DFT results

Cu2PdGa (P4/mmm), (111) surface by BEEF-vdW, on RPBE's structures (remark: relaxed again to a volume 8% larger than its try's) → adsorption energy of C by BEEF-vdW 3.86 eV, adsorption energy of CH3 by BEEF-vdW 1.02 eV, adsorption energy of C less that of CH3 by BEEF-vdW 2.84 eV